Simulation summary

compound, space group, case, theory, remark, result
Heusler TiCo2Mn, -, -, DFT (PBEsol), -, lowest optical-branch frequency at the BZ center (negative for an imaginary mode) 224.5 cm^-1
cubic FeMnTiHf, "F-43m, No. 216", -, r2SCAN meta-GGA, -, density of states at the Fermi level 0.93 per eV per atom
triclinic C12H20OS4, "P-1, No. 2", -, r²SCAN+rVV10 shifted to the HSE06 gap, -, RI (long-wavelength limit) 1.78; high-frequency dielectric constant 3.15; index of refraction n for 589 nm light 1.81; static electronic birefringence 0.184; birefringence (λ = 589 nm) 0.207; νd 34
tetragonal GaFe6Si, "P4/mmm, No. 123", -, r2SCAN meta-GGA, elastically unstable, density 7.65 g/cm^3
(11-1)-oriented monoclinic ordered CdGeAs1.5P0.5 surface, "C2, No. 5", "top layer P, then CdGe, from the bulk band edges", HSE06 hybrid DFT, -, valence band maximum below the vacuum level 5.19 eV
hexagonal Zr2N2Se, "P63/mmc, No. 194", -, HSE06 hybrid DFT, -, average volume per atom 15.1 Å3/atom
tetragonal Pd12La4P, "I4mm, No. 107", -, r2SCAN meta-GGA, -, density of states at the Fermi level 0.22 per eV per atom
Y5Rh4Sn, P4/mmm, -, r2SCAN meta-GGA, -, plasma frequency 3.73 eV; rms band velocity at the Fermi level 5.43 ×10⁵ m/s; ρ0λ product 20.8 ×10⁻¹⁶ Ω m²; lowest free-carrier plasma energy 3.28 eV; largest principal plasma frequency 3.93 eV; resistivity scaling figure of merit ρλ for the best axis 18.4 ×10⁻¹⁶ Ω m²
trigonal Ti2HfBa3O9, "P-3m1, No. 164", free carriers (electrons), r²SCAN with spin–orbit coupling, -, "Seebeck coefficient (1e+18 cm⁻³ doping, 600 K) -722 uV/K; Seebeck coefficient (1e+19 cm⁻³ doping, 600 K) -524 uV/K; Seebeck coefficient (1e+20 cm⁻³ doping, 600 K) -328 uV/K; Seebeck coefficient (1e+21 cm⁻³ doping, 600 K) -148 uV/K"
hexagonal NbSi2, -, -, HSE06 hybrid DFT, -, "near-Fermi-level density of states (DOS, window half-width ≈ 0.2 eV) 0.294 states/eV per atom"
Hf3Si2 on AlAs(110), -, -, r2SCAN meta-GGA, -, interfacial energy per unit area (γ_int) 1.17 J/m2
(010)-oriented orthorhombic PdCs2Sb2 surface, "Cmcm, No. 63", "top layer Cs, then CsSb2", r²SCAN+rVV10, -, surface energy γ 0.25 J/m2
(010)-oriented orthorhombic Ag2BaSiS4 surface, "I222, No. 23", "top layer 2 S, then BaAg2Si", r2SCAN meta-GGA, -, outward displacement of the outermost S atoms relative to the slab centre 0.08 Å
magnesite (MgCO3), "R-3c, No. 167", copper in an interstitial position (Cu_i), r²SCAN with HSE06 band edges, further charges may be stable, ZPL energy for hole capture by the 0 charge state 5.33 eV; Franck-Condon shift dFC for capture of a hole by a center of charge 0 1.75 eV; mean phonon energy Eph for capture of a hole by the 0 charge state 95 meV; lower-bound estimate of the Huang–Rhys parameter S for hole trapping in charge state 0 18.4; classical hole capture barrier (q = 0) 1.83 eV; emission maximum assuming radiative hole capture by a center of charge 0 3.58 eV
"orthorhombic Ag3PSe4(010) with a cubic ZnSe(111)B overlayer, coincidence cell 2", -, -, r²SCAN+rVV10 with HSE06 band edges, -, ΔEv (ZnSe relative to Ag3PSe4) 0.276 eV; ΔEc (ZnSe relative to Ag3PSe4) 1.29 eV
monoclinic InPtTi4, "C2/m, No. 12", -, r2SCAN meta-GGA, -, worst-axis ρ0λ 32.2 ×10⁻¹⁶ Ω m²
monoclinic BaCuSe2O6, "C2/c, No. 15", -, r2SCAN meta-GGA, -, second-order elastic constant C44 33.9 GPa; second-order elastic constant C55 16.9 GPa; second-order elastic constant C66 12.2 GPa; second-order elastic constant C15 -9.0 GPa; second-order elastic constant C25 -12.0 GPa; second-order elastic constant C35 -15.9 GPa
monoclinic SnAl2ZnN4, "Pm, No. 6", -, r2SCAN meta-GGA, -, CBM effective mass 0.20 m₀
rhombohedral InBi3Se6, "R3m, No. 160", "selenium vacancy (VSe), site 3a at 0 0 0.41", r²SCAN+rVV10 with HSE06 band edges, further charges may be stable, trap level Et − Ev (+2/0) 0.62 eV; trap depth Ec − Et (+2/0) 0.36 eV
Fd-3m ZnAl2O4(100) on Fm-3m NiO(100), -, -, r²SCAN+rVV10 with HSE06 band edges, -, ΔEv (ZnAl2O4 relative to NiO) -2.81 eV; ΔEc (ZnAl2O4 relative to NiO) -1.40 eV
tetragonal AlZn3Ca2Ge4, "P-4m2, No. 115", -, r2SCAN meta-GGA, "metallic, and in good metals electrons carry most of the heat", B/G 2.50; longitudinal sound velocity 4.53 km s⁻¹; transverse elastic wave velocity vt 2.32 km s⁻¹; mean acoustic wave velocity 2.60 km s⁻¹; θD 287 K; amorphous limit of the lattice thermal conductivity 0.70 W/mK
hexagonal ordered K2.5Li0.5Bi, "P63/mmc, No. 194", -, HSE06 hybrid DFT, -, theoretical Eg 0.53 eV
LuYTl6, P4/mmm, -, r2SCAN meta-GGA, -, "near-Fermi-level density of states (DOS, window half-width ≈ 0.2 eV) 0.448 states/eV per atom"
amorphous Fe0.69Ni0.21Zr0.1 alloy, -, -, r2SCAN meta-GGA, a learned potential made the glass, density 7.779 g/cm^3; formation energy 0.029 eV atom⁻¹